DFT results

Within HSE06 hybrid DFT, CTAS (CTAS) is found to have a computed band gap of 6.4 eV.